Simulation summary

According to r²SCAN, the Nb-Mo-Ru compound Nb₆MoRu [Pm3̄, cubic] has a N_4d(E_F) of Nb in states/(eV·Nb atom) of 0.77, a N_4d(E_F) of Mo in states/(eV·Mo atom) of 1.00 and a N_4d(E_F) of Ru in states/(eV·Ru atom) of 0.45.
According to r²SCAN, Sr3IrIn3 [C2/m] has a N_4d(E_F) of Sr in states/(eV·Sr atom) of 0.41, a N_5d(E_F) of Ir in states/(eV·Ir atom) of 0.55, a N_5s(E_F) of In in states/(eV·In atom) of 0.039 and a N_5p(E_F) of In in states/(eV·In atom) of 0.66.
According to r²SCAN, the Eu-Ir-Ga compound EuIrGa₂ [Cmcm, orthorhombic] has a N_5d(E_F) of Eu in states/(eV·Eu atom) of 0.44, a N_4f(E_F) of Eu in states/(eV·Eu atom) of 1.03, a N_5d(E_F) of Ir in states/(eV·Ir atom) of 0.48, a N_4s(E_F) of Ga in states/(eV·Ga atom) of 0.047 and a N_4p(E_F) of Ga in states/(eV·Ga atom) of 0.43.
According to r²SCAN, the scandium cobalt silicide Sc₂CoSi₂ [C2/m, monoclinic] has a N_3d(E_F) of Sc in states/(eV·Sc atom) of 0.72, a N_3d(E_F) of Co in states/(eV·Co atom) of 0.72 and a N_3p(E_F) of Si in states/(eV·Si atom) of 0.18.
At the r²SCAN level, CePtSi2 [Cmcm] shows a N_5d(E_F) of Ce in states/(eV·Ce atom) of 0.49, a N_4f(E_F) of Ce in states/(eV·Ce atom) of 1.49, a N_5d(E_F) of Pt in states/(eV·Pt atom) of 0.15 and a N_3p(E_F) of Si in states/(eV·Si atom) of 0.19.
At the r²SCAN level, ScZn4Al [C2/m] shows a N_3d(E_F) of Sc in states/(eV·Sc atom) of 0.76, a N_3d(E_F) of Zn in states/(eV·Zn atom) of 0.009 and a N_3p(E_F) of Al in states/(eV·Al atom) of 0.27.
At the r²SCAN level, the La-Sc-Au-In compound LaScAu₄In₂ [R3̄m, rhombohedral] shows a N_5d(E_F) of La in states/(eV·La atom) of 0.89, a N_4f(E_F) of La in states/(eV·La atom) of 0.092, a N_3d(E_F) of Sc in states/(eV·Sc atom) of 0.84, a N_5d(E_F) of Au in states/(eV·Au atom) of 0.094, a N_5s(E_F) of In in states/(eV·In atom) of 0.034 and a N_5p(E_F) of In in states/(eV·In atom) of 0.55.
At the r²SCAN level, the Ca-La-Ir compound CaLa₃Ir₈ [R3m, rhombohedral] shows a N_3d(E_F) of Ca in states/(eV·Ca atom) of 0.16, a N_5d(E_F) of La in states/(eV·La atom) of 0.32, a N_4f(E_F) of La in states/(eV·La atom) of 0.050 and a N_5d(E_F) of Ir in states/(eV·Ir atom) of 1.01.
At the r²SCAN level, Ba2In4Ga3Sn [P-4m2] shows a N_5d(E_F) of Ba in states/(eV·Ba atom) of 0.17, a N_5s(E_F) of In in states/(eV·In atom) of 0.046, a N_5p(E_F) of In in states/(eV·In atom) of 0.17, a N_4s(E_F) of Ga in states/(eV·Ga atom) of 0.035, a N_4p(E_F) of Ga in states/(eV·Ga atom) of 0.22 and a N_5s(E_F) of Sn in states/(eV·Sn atom) of 0.082.
According to r²SCAN, the Sr-Au-Al compound Sr₃Au₃Al₂ [Cmcm, orthorhombic] has a N_4d(E_F) of Sr in states/(eV·Sr atom) of 0.49, a N_5d(E_F) of Au in states/(eV·Au atom) of 0.059 and a N_3p(E_F) of Al in states/(eV·Al atom) of 0.59.
At the r²SCAN level, the Ba-Zn-In-Ga compound Ba₂Zn₃InGa₄ [P4̄m2, tetragonal] shows a N_5d(E_F) of Ba in states/(eV·Ba atom) of 0.48, a N_3d(E_F) of Zn in states/(eV·Zn atom) of 0.013, a N_5s(E_F) of In in states/(eV·In atom) of 0.032, a N_5p(E_F) of In in states/(eV·In atom) of 0.20, a N_4s(E_F) of Ga in states/(eV·Ga atom) of 0.037 and a N_4p(E_F) of Ga in states/(eV·Ga atom) of 0.47.
At the r²SCAN level, Sc6Co5Al [Immm] shows a N_3d(E_F) of Sc in states/(eV·Sc atom) of 0.54, a N_3d(E_F) of Co in states/(eV·Co atom) of 0.29 and a N_3p(E_F) of Al in states/(eV·Al atom) of 0.41.
At the r²SCAN level, the Ti-Zn-In compound Ti₂Zn₂In [Cmmm, orthorhombic] shows a N_3d(E_F) of Ti in states/(eV·Ti atom) of 0.83, a N_3d(E_F) of Zn in states/(eV·Zn atom) of 0.012, a N_5s(E_F) of In in states/(eV·In atom) of 0.007 and a N_5p(E_F) of In in states/(eV·In atom) of 0.10.
According to r²SCAN, the Th-Fe-Al compound ThFe₂Al₁₀ [Cmcm, orthorhombic] has a N_6d(E_F) of Th in states/(eV·Th atom) of 0.30, a N_5f(E_F) of Th in states/(eV·Th atom) of 0.15, a N_3d(E_F) of Fe in states/(eV·Fe atom) of 0.46 and a N_3p(E_F) of Al in states/(eV·Al atom) of 0.097.
According to r²SCAN, the Mn-Ru compound Mn₅Ru₃ [Pmmm, orthorhombic] has a N_3d(E_F) of Mn in states/(eV·Mn atom) of 0.33 and a N_4d(E_F) of Ru in states/(eV·Ru atom) of 0.79.
According to r²SCAN, Mg2Pd3Zn2 [Cmmm] has a N_4d(E_F) of Pd in states/(eV·Pd atom) of 0.13 and a N_3d(E_F) of Zn in states/(eV·Zn atom) of 0.006.
According to r²SCAN, the palladium gold antimonide Pd₂AuSb [P4/mmm, tetragonal] has a N_4d(E_F) of Pd in states/(eV·Pd atom) of 0.30, a N_5d(E_F) of Au in states/(eV·Au atom) of 0.060, a N_5s(E_F) of Sb in states/(eV·Sb atom) of 0.079 and a N_5p(E_F) of Sb in states/(eV·Sb atom) of 0.37.
According to r²SCAN+rVV10, the lanthanum tin antimonide La₅SnSb₄ [I4/m, tetragonal] has a N_5d(E_F) of La in states/(eV·La atom) of 0.31, a N_4f(E_F) of La in states/(eV·La atom) of 0.081, a N_5s(E_F) of Sn in states/(eV·Sn atom) of 0.006, a N_5p(E_F) of Sn in states/(eV·Sn atom) of 1.67, a N_5s(E_F) of Sb in states/(eV·Sb atom) of 0.003 and a N_5p(E_F) of Sb in states/(eV·Sb atom) of 0.27.
At the r²SCAN level, the Y-Co-Zn compound YCo₃Zn₂ [P6/mmm, hexagonal] shows a N_4d(E_F) of Y in states/(eV·Y atom) of 0.43, a N_3d(E_F) of Co in states/(eV·Co atom) of 0.30 and a N_3d(E_F) of Zn in states/(eV·Zn atom) of 0.008.
At the r²SCAN level, Hf2Ta3Ga4 [P21/c] shows a N_5d(E_F) of Hf in states/(eV·Hf atom) of 0.67, a N_5d(E_F) of Ta in states/(eV·Ta atom) of 0.77, a N_4s(E_F) of Ga in states/(eV·Ga atom) of 0.009 and a N_4p(E_F) of Ga in states/(eV·Ga atom) of 0.12.
At the r²SCAN level, the lanthanum cobalt rhodium arsenide LaCoRhAs₂ [P4/nmm, tetragonal] shows a N_5d(E_F) of La in states/(eV·La atom) of 0.39, a N_4f(E_F) of La in states/(eV·La atom) of 0.084, a N_3d(E_F) of Co in states/(eV·Co atom) of 0.50, a N_4d(E_F) of Rh in states/(eV·Rh atom) of 0.77, a N_4s(E_F) of As in states/(eV·As atom) of 0.020 and a N_4p(E_F) of As in states/(eV·As atom) of 0.23.
At the r²SCAN level, the palladium copper telluride Pd₉Cu₂Te [P4/mmm, tetragonal] shows a N_4d(E_F) of Pd in states/(eV·Pd atom) of 1.07, a N_3d(E_F) of Cu in states/(eV·Cu atom) of 0.23, a N_5s(E_F) of Te in states/(eV·Te atom) of 0.053 and a N_5p(E_F) of Te in states/(eV·Te atom) of 0.64.
According to r²SCAN, the Hf-Ru-Zn compound HfRuZn₁₁ [C2/m, monoclinic] has a N_5d(E_F) of Hf in states/(eV·Hf atom) of 1.27, a N_4d(E_F) of Ru in states/(eV·Ru atom) of 0.96 and a N_3d(E_F) of Zn in states/(eV·Zn atom) of 0.011.
At the r²SCAN level, the Ba-Eu compound Ba₅Eu [Cmmm, orthorhombic] shows a N_5d(E_F) of Ba in states/(eV·Ba atom) of 0.65, a N_5d(E_F) of Eu in states/(eV·Eu atom) of 0.61 and a N_4f(E_F) of Eu in states/(eV·Eu atom) of 0.057.
According to r²SCAN, the Fe-Rh-Ir compound FeRhIr₂ [I4/mmm, tetragonal] has a N_3d(E_F) of Fe in states/(eV·Fe atom) of 0.57, a N_4d(E_F) of Rh in states/(eV·Rh atom) of 0.58 and a N_5d(E_F) of Ir in states/(eV·Ir atom) of 0.74.
At the r²SCAN level, the Dy-Cd compound DyCd₂ [P6/mmm, hexagonal] shows a N_5d(E_F) of Dy in states/(eV·Dy atom) of 1.35 and a N_4d(E_F) of Cd in states/(eV·Cd atom) of 0.016.
At the r²SCAN level, the neodymium iron phosphide Nd₂Fe₁₂P₇ [P6̄, hexagonal] shows a N_5d(E_F) of Nd in states/(eV·Nd atom) of 0.33, a N_3d(E_F) of Fe in states/(eV·Fe atom) of 0.69 and a N_3p(E_F) of P in states/(eV·P atom) of 0.13.
According to r²SCAN, the Mg-Cu-Ga compound Mg₅CuGa₄ [P4/mmm, tetragonal] has a N_3d(E_F) of Cu in states/(eV·Cu atom) of 0.061, a N_4s(E_F) of Ga in states/(eV·Ga atom) of 0.096 and a N_4p(E_F) of Ga in states/(eV·Ga atom) of 0.44.
At the r²SCAN level, the Ti-V-Al compound Ti₂V₄Al₃ [C2/m, monoclinic] shows a N_3d(E_F) of Ti in states/(eV·Ti atom) of 0.62, a N_3d(E_F) of V in states/(eV·V atom) of 0.86 and a N_3p(E_F) of Al in states/(eV·Al atom) of 0.18.
At the r²SCAN level, Zr3NbAl2 [P-3m1] shows a N_4d(E_F) of Zr in states/(eV·Zr atom) of 0.88, a N_4d(E_F) of Nb in states/(eV·Nb atom) of 0.86 and a N_3p(E_F) of Al in states/(eV·Al atom) of 0.20.
At the r²SCAN level, the La-Ir-Ga compound La₂IrGa₃ [Fmmm, orthorhombic] shows a N_5d(E_F) of La in states/(eV·La atom) of 0.65, a N_4f(E_F) of La in states/(eV·La atom) of 0.10, a N_5d(E_F) of Ir in states/(eV·Ir atom) of 0.57, a N_4s(E_F) of Ga in states/(eV·Ga atom) of 0.027 and a N_4p(E_F) of Ga in states/(eV·Ga atom) of 0.53.
According to r²SCAN, the Sc-Pt-In compound ScPt₃In₂ [Cmmm, orthorhombic] has a N_3d(E_F) of Sc in states/(eV·Sc atom) of 0.29, a N_5d(E_F) of Pt in states/(eV·Pt atom) of 0.19, a N_5s(E_F) of In in states/(eV·In atom) of 0.054 and a N_5p(E_F) of In in states/(eV·In atom) of 0.22.